Calculated properties

## Ta (Im-3m)
PET-MAD-S 1.6 (machine-learned potential) results
unit-cell volume: 36.25 Å³
number of atoms in the cell: 2
volume per atom: 18.13 Å³

## orthorhombic LaTaO4
MACE-MPA-0 (machine-learned potential) results
unit-cell volume: 337.6 Å³
number of formula units Z: 4